Task: estimate the r²SCAN result for ZrTi2Pd4P4 (Pm) (remark: metallic, and in good metals electrons carry most of the heat).
Answer: bulk over shear modulus 2.29, longitudinal sound speed 5.89 km/s, transverse sound speed 3.10 km/s, mean sound speed 3.46 km/s, Debye temperature 411 K and minimum lattice thermal conductivity 1.1 W/(m K)

Task: estimate the r²SCAN result for Sc2ZnGa (Fm-3m).
Answer: elastic constant (C11) 119 GPa, elastic constant (C12) 67.5 GPa and elastic constant (C44) 84.2 GPa